Ag₂CdS₂Se₂Sn (space group Fmm2) / HSE06+SOC / a-axis electrical conductivity per relaxation time σ/τ of the undoped material at 600 K 0.00072 ×10¹⁸ per Ω m s / a-axis electrical conductivity per relaxation time σ/τ of the undoped material at 900 K 0.026 ×10¹⁸ per Ω m s / intrinsic σ/τ along b at 600 K 0.00051 ×10¹⁸ per Ω m s / intrinsic σ/τ along b at 900 K 0.020 ×10¹⁸ per Ω m s / relaxation-time-normalized electrical conductivity of the undoped crystal parallel to the c axis at 600 K 0.00051 ×10¹⁸ per Ω m s / relaxation-time-normalized electrical conductivity of the undoped crystal parallel to the c axis at 900 K 0.019 ×10¹⁸ per Ω m s
CoAg (space group P-3m1), Ni substituting for Co (3-fold site), 25% Ni / DFT-LDA / density of states within about 0.4 eV of the Fermi energy 1.093 states/eV per atom / spin polarisation near the Fermi level -69.30 % / total spin magnetic moment of the cell 5.637 Bohr magnetons / maximum local spin moment 1.685 Bohr magnetons
AsGaGeSe (space group P3m1), conduction electrons / HSE06+SOC / Seebeck coefficient (1e+18 cm⁻³ doping, 900 K) -658 uV/K / Seebeck coefficient (1e+19 cm⁻³ doping, 900 K) -468 uV/K / Seebeck coefficient (1e+20 cm⁻³ doping, 900 K) -278 uV/K / Seebeck coefficient (1e+21 cm⁻³ doping, 900 K) -116 uV/K
Y2CoGa (space group Amm2) / r²SCAN / ΔHf -0.35 eV atom⁻¹